Computed values

With BLYP, we obtain for ordered InAs0.5Sb0.5 (P-4m2) a unit cell volume (4 atoms) of 140.6 Å³ and a volume per atom of 35.15 Å³.
Calculations on Ga2GeO5 (P-1) with r2SCAN yield a unit cell volume of 337.6 Å³ and a number of formula units Z of 4.
With HSE06, we obtain for Fe6AlGe (P4/mmm) a unit cell volume of 102.7 Å³, a number of atoms in the cell of 8 and a volume per atom of 12.84 Å³.
Calculations on LiSr2AgO4 (P4/mmm) with MACE-MPA-0+D3(BJ) (machine-learned potential) yield a unit cell volume of 112.4 Å³ and a number of atoms in the cell of 8.
Calculations on TiCu3Ni2 (R3m) with EAM (force field) yield a unit cell volume (hexagonal axes) of 229.4 Å³ and a number of formula units Z of 3.
With PET-MAD-S 1.6 (machine-learned potential), we obtain for W2BC2 (Imm2) a unit cell volume (Z = 2) of 92.67 Å³.
Calculations on Mg2SnSiAs4 (I-42m) with PET-MAD-S 1.6 (machine-learned potential) yield a unit cell volume (16 atoms) of 408.1 Å³.
Calculations on ZrTi3Co2Ni2Ge4 (Pm) with PBEsol yield a unit cell volume of 166.4 Å³, a number of atoms in the cell of 12 and a volume per atom of 13.87 Å³.